Compound & Symmetry & Functional & Remark & Result \\
\hline
amorphous Sn66Zn29Si5 oxide & - & r2SCAN+rVV10 & a learned potential made the glass & S$_{vib}$(300 K) 2.43 k_B per atom; energy of zero-point motion 68.2 meV per atom \\
Al$_3$BiTe$_6$ & P-31c & PET-MAD, harmonic, at constant volume, on a structure that the potential relaxed and DFT didn't & - & constant-volume heat capacity C$_{V}$ at 298 K (MLIP, harmonic approximation) 235 J/(mol K) \\
Sr-Pt-Cu-Ga compound SrPtCuGa$_{5}$ & Imm2 & r2SCAN & - & ΔE$_{hull}$ 48 meV per atom; cohesive energy 3.68 eV per atom; density of states at the Fermi energy 0.28 per eV per atom; band value of the electronic specific heat coefficient 5.28 mJ/(mol K²); mass density 7.87 g/cm³; E$_{form}$ (SOC) -0.483 eV per atom \\
chalcopyrite InAgTe$_{2}$ & - & r2SCAN+rVV10 & - & constant-volume heat capacity (Cv, 50 K) 52.8 J/(mol K); constant-volume heat capacity (Cv, 100 K) 81.2 J/(mol K); constant-volume heat capacity (Cv, 200 K) 94.4 J/(mol K); constant-volume heat capacity (Cv, 298 K) 97.2 J/(mol K); constant-volume heat capacity (Cv, 600 K) 99.2 J/(mol K); constant-volume heat capacity (Cv, 1000 K) 99.6 J/(mol K) \\
Ni2PtCo & P4/mmm & PBEsol+DMFT & - & Sommerfeld coefficient γ 71.88 mJ/(mol K²) \\
Ir-Pd-In compound IrPd$_{4}$In$_{5}$ & P4/mmm & r2SCAN & - & ΔE$_{hull}$ 31 meV per atom; cohesive energy 4.03 eV per atom; density of states at the Fermi energy 0.31 per eV per atom; band value of the electronic specific heat coefficient 7.3 mJ/(mol K²); mass density 11.45 g/cm³; E$_{form}$ (SOC) -0.469 eV per atom \\
Ti6Pt7Ga16 & Fm-3m & r2SCAN & - & ΔE$_{hull}$ 94 meV per atom; cohesive energy 4.50 eV per atom; density of states at the Fermi energy 0.35 per eV per atom; band value of the electronic specific heat coefficient 24.4 mJ/(mol K²); mass density 10.04 g/cm³; E$_{form}$ (SOC) -0.584 eV per atom \\
Ta-Ni-Pd compound Ta$_{2}$Ni$_{3}$Pd$_{4}$ & C2/m & r2SCAN & - & ΔE$_{hull}$ 77 meV per atom; cohesive energy 5.47 eV per atom; density of states at the Fermi energy 0.55 per eV per atom; band value of the electronic specific heat coefficient 11.70 mJ/(mol K²); mass density 12.86 g/cm³; E$_{form}$ (SOC) -0.327 eV per atom \\
Ta-Nb-Ni-Pd compound TaNbNiPd & P4mm & r2SCAN & - & ΔE$_{hull}$ 60 meV per atom; cohesive energy 6.04 eV per atom; density of states at the Fermi energy 0.53 per eV per atom; band value of the electronic specific heat coefficient 5.04 mJ/(mol K²); mass density 11.82 g/cm³; E$_{form}$ (SOC) -0.259 eV per atom \\
Sr-La-Pt compound SrLa$_{4}$Pt$_{4}$ & I4/m & r2SCAN & - & ΔE$_{hull}$ 31 meV per atom; cohesive energy 5.57 eV per atom; density of states at the Fermi energy 0.65 per eV per atom; band value of the electronic specific heat coefficient 13.77 mJ/(mol K²); mass density 8.53 g/cm³; E$_{form}$ (SOC) -1.055 eV per atom \\
rubidium protactinium tungsten oxide Rb$_{2}$PaW$_{3}$O$_{12}$ & R$\bar{3}$m & r2SCAN & - & ΔE$_{hull}$ 46 meV per atom; cohesive energy 6.27 eV per atom; density of states at the Fermi energy 0.35 per eV per atom; band value of the electronic specific heat coefficient 14.8 mJ/(mol K²); mass density 6.49 g/cm³; E$_{form}$ (SOC) -2.613 eV per atom \\
Co-Ni-Zn compound CoNi$_{2}$Zn & P4/mmm & PBEsol+DMFT & - & Sommerfeld coefficient γ 69.40 mJ/(mol K²) \\
chromium nickel boride Cr$_{3}$NiB$_{3}$ & Cmcm & r2SCAN & - & ΔE$_{hull}$ 34 meV per atom; cohesive energy 5.15 eV per atom; density of states at the Fermi energy 0.44 per eV per atom; band value of the electronic specific heat coefficient 7.21 mJ/(mol K²); mass density 6.69 g/cm³ \\
strontium magnesium nitride SrMg$_{2}$N$_{2}$ & P$\bar{3}$m1 & r2SCAN & - & vibrational contribution to the entropy at 50 K 5.0 J/(mol K); vibrational contribution to the entropy at 100 K 21.5 J/(mol K); vibrational contribution to the entropy at 200 K 62.5 J/(mol K); vibrational contribution to the entropy at 298 K 99.0 J/(mol K); vibrational contribution to the entropy at 600 K 176.0 J/(mol K); vibrational contribution to the entropy at 1000 K 237.5 J/(mol K) \\
CaNi$_{2}$O$_{9}$P$_{2}$ & Pnma & r2SCAN+U & - & ΔE$_{hull}$ 85 meV per atom; density of states at the Fermi energy 0.12 per eV per atom; band value of the electronic specific heat coefficient 3.9 mJ/(mol K²); mass density 3.81 g/cm³ \\
Ca-Sc-Ga compound CaScGa$_{2}$ & P4/mmm & r2SCAN & - & ΔE$_{hull}$ 52 meV per atom; cohesive energy 3.50 eV per atom; density of states at the Fermi energy 0.48 per eV per atom; band value of the electronic specific heat coefficient 4.52 mJ/(mol K²); mass density 4.39 g/cm³ \\